We ran DFT-r2SCAN on CrPd6Cu5 (Cmmm) and found that its avg. Bader vol. (Cr) is 10.2 Å3, its avg. Bader vol. (Pd) is 16.0 Å3 and its avg. Bader vol. (Cu) is 11.1 Å3.

We ran DFT-r2SCAN on SrAlSiN3 (P2_1) and found that its avg. Bader vol. (Sr) is 16.3 Å3, its avg. Bader vol. (Al) is 3.8 Å3, its avg. Bader vol. (Si) is 3.3 Å3 and its avg. Bader vol. (N) is 16.6 Å3.

We ran DFT-r2SCAN on HfNiRh2 (P4/mmm) and found that its avg. Bader vol. (Hf) is 11.8 Å3, its avg. Bader vol. (Ni) is 12.3 Å3 and its avg. Bader vol. (Rh) is 16.7 Å3.

We ran DFT-r2SCAN on La2MnIn8 (P4/mmm) and found that its avg. Bader vol. (La) is 23.6 Å3, its avg. Bader vol. (Mn) is 16.1 Å3 and its avg. Bader vol. (In) is 27.8 Å3.

When Ba2Ir2GeSi (P4mm) is calculated with r²SCAN+rVV10, the avg. Bader vol. (Ba) is 38.9 Å3, the avg. Bader vol. (Ir) is 21.9 Å3, the avg. Bader vol. (Ge) is 24.6 Å3 and the avg. Bader vol. (Si) is 21.3 Å3.

When Mn4SiO4(TeO3)Br2 (P2_1/m) is calculated with r²SCAN+U+rVV10, the avg. Bader vol. (Mn) is 10.8 Å3, the avg. Bader vol. (Si) is 2.8 Å3, the avg. Bader vol. (O) is 13.9 Å3, the avg. Bader vol. (Te) is 19.7 Å3 and the avg. Bader vol. (Br) is 32.7 Å3.

We ran r²SCAN+rVV10 on InSeS (P21/c) and found that its avg. Bader vol. (In) is 17.8 Å3, its avg. Bader vol. (Se) is 30.1 Å3 and its avg. Bader vol. (S) is 29.5 Å3.

We ran DFT-r2SCAN on Er11In6Si4 (I4/mmm) and found that its avg. Bader vol. (Er) is 18.0 Å3, its avg. Bader vol. (In) is 31.4 Å3 and its avg. Bader vol. (Si) is 31.7 Å3.

We ran DFT-r2SCAN on La3Cu4P4F2 (I4/mmm) and found that its avg. Bader vol. (La) is 19.8 Å3, its avg. Bader vol. (Cu) is 12.2 Å3, its avg. Bader vol. (P) is 21.1 Å3 and its avg. Bader vol. (F) is 12.5 Å3.

We ran DFT-r2SCAN on Ag3HfBr2F6 (C2/m) and found that its avg. Bader vol. (Ag) is 19.2 Å3, its avg. Bader vol. (Hf) is 9.8 Å3, its avg. Bader vol. (Br) is 30.3 Å3 and its avg. Bader vol. (F) is 15.3 Å3.

When Y2FeGe2 (C2/m) is calculated with DFT-r2SCAN, the avg. Bader vol. (Y) is 16.7 Å3, the avg. Bader vol. (Fe) is 16.8 Å3 and the avg. Bader vol. (Ge) is 25.9 Å3.

We ran r²SCAN+rVV10 on BaYAuTe2S (Cmcm) and found that its avg. Bader vol. (Ba) is 26.8 Å3, its avg. Bader vol. (Y) is 15.7 Å3, its avg. Bader vol. (Au) is 24.4 Å3, its avg. Bader vol. (Te) is 39.4 Å3 and its avg. Bader vol. (S) is 26.0 Å3.

We ran DFT-r2SCAN on ScTaRuIr (F-43m) and found that its avg. Bader vol. (Sc) is 9.2 Å3, its avg. Bader vol. (Ta) is 13.8 Å3, its avg. Bader vol. (Ru) is 19.0 Å3 and its avg. Bader vol. (Ir) is 22.4 Å3.

We ran DFT-r2SCAN on Ti5Si3N (P63/mcm) and found that its avg. Bader vol. (Ti) is 9.9 Å3, its avg. Bader vol. (Si) is 20.7 Å3 and its avg. Bader vol. (N) is 10.8 Å3.

We ran r²SCAN+U on Cu2NiSiO5 (C2/m) and found that its avg. Bader vol. (Cu) is 11.5 Å3, its avg. Bader vol. (Ni) is 9.2 Å3, its avg. Bader vol. (Si) is 2.9 Å3 and its avg. Bader vol. (O) is 13.2 Å3.

We ran DFT-r2SCAN on HgMnGa4S8 (P-4) and found that its avg. Bader vol. (Hg) is 24.0 Å3, its avg. Bader vol. (Mn) is 14.3 Å3, its avg. Bader vol. (Ga) is 12.5 Å3 and its avg. Bader vol. (S) is 28.1 Å3.

We ran r²SCAN+rVV10 on C15H16N2OS (P21) and found that its avg. Bader vol. (C) is 9.5 Å3, its avg. Bader vol. (H) is 6.4 Å3, its avg. Bader vol. (O) is 18.9 Å3, its avg. Bader vol. (N) is 13.4 Å3 and its avg. Bader vol. (S) is 26.8 Å3.

We ran r²SCAN+rVV10 on GST124 (Pbam) and found that its avg. Bader vol. (Ge) is 18.6 Å3, its avg. Bader vol. (Sb) is 30.7 Å3 and its avg. Bader vol. (Te) is 38.4 Å3.

When Ca2Rh3Ir3B4 (P2/m) is calculated with DFT-r2SCAN, the avg. Bader vol. (Ca) is 12.2 Å3, the avg. Bader vol. (Rh) is 16.5 Å3, the avg. Bader vol. (Ir) is 18.4 Å3 and the avg. Bader vol. (B) is 7.2 Å3.

When AgMg(SO4)2 (P-1) is calculated with DFT-r2SCAN, the avg. Bader vol. (Ag) is 18.3 Å3, the avg. Bader vol. (Mg) is 4.9 Å3, the avg. Bader vol. (S) is 3.4 Å3 and the avg. Bader vol. (O) is 14.5 Å3.

We ran DFT-r2SCAN on Sc6Ir5Ga (Immm) and found that its avg. Bader vol. (Sc) is 9.8 Å3, its avg. Bader vol. (Ir) is 24.9 Å3 and its avg. Bader vol. (Ga) is 19.4 Å3.

We ran DFT-r2SCAN on MgAu5Al (P4/mmm) and found that its avg. Bader vol. (Mg) is 5.7 Å3, its avg. Bader vol. (Au) is 22.7 Å3 and its avg. Bader vol. (Al) is 5.3 Å3.

When CHF2KO4S2 (P21/c) is calculated with r²SCAN+rVV10, the avg. Bader vol. (K) is 19.3 Å3, the avg. Bader vol. (H) is 4.9 Å3, the avg. Bader vol. (C) is 13.3 Å3, the avg. Bader vol. (S) is 5.7 Å3, the avg. Bader vol. (O) is 17.4 Å3 and the avg. Bader vol. (F) is 15.1 Å3.

When Ge3Te2Se (P-3m1) is calculated with r²SCAN+rVV10, the avg. Bader vol. (Ge) is 19.2 Å3, the avg. Bader vol. (Te) is 31.7 Å3 and the avg. Bader vol. (Se) is 26.5 Å3.